Formula  Symmetry  Theory  Result
K2ZrClI3Br2  Cm  r²SCAN  cell volume V 677.9 Å³; number of atoms in the cell 18
Hf3 O8 Pb1  P-42m, tetragonal  r²SCAN  unit cell volume (12 atoms) 138.4 Å³
Al1 As1 Bi2 Ga3 P1  Pmm2, orthorhombic  r²SCAN  conventional cell volume 211.1 Å³; number of formula units Z 1; volume per atom 26.39 Å³
ScYN2  P3m1  revPBE  cell volume V (4 atoms) 63.52 Å³
SrGe2  P-3m1  PBE+D3  unit cell volume 74.76 Å³; number of formula units Z 1
Mo2Re2N  R-3m  vdW-DF-cx  unit cell volume (hexagonal axes, 15 atoms) 194.2 Å³
half-Heusler NiMnSb  F-43m, cubic  LDA  unit cell volume (Z = 4) 189.4 Å³
Cl8 Cu2 Li1 U1  P-1, triclinic  r2SCAN+U  unit cell volume 300.8 Å³; number of atoms in the cell 12; volume per atom 25.07 Å³
Hg2 Mg1 S1 Te2  Imm2, orthorhombic  PBEsol  unit cell volume (12 atoms) 366.5 Å³
As2 Ca1 Si1  I-42d, tetragonal  PBEsol  volume of the conventional unit cell (16 atoms) 373.6 Å³
C2PN3Cl4  Cmcm  r2SCAN+rVV10  cell volume (40 atoms) 759.2 Å³; volume per atom 18.98 Å³
Y2AlInN4  Cmmm  PET-OMAD-S (machine-learned potential)  unit cell volume (16 atoms) 203.5 Å³; volume per atom 12.72 Å³
VFeAs2  Pmn21  r²SCAN  unit cell volume 119.2 Å³; number of atoms in the cell 8
Hg4S3Te  R3m  r2SCAN+SOC  volume of the unit cell (hexagonal axes, 24 atoms) 670.6 Å³
Ni2 Sc3 Zr3  Cm, monoclinic  r²SCAN  cell volume (Z = 2) 323.0 Å³; volume per atom 20.19 Å³
Mo1 O6 Sr3  P2_1/c, monoclinic  r²SCAN  conventional cell volume (20 atoms) 293.8 Å³; volume per atom 14.69 Å³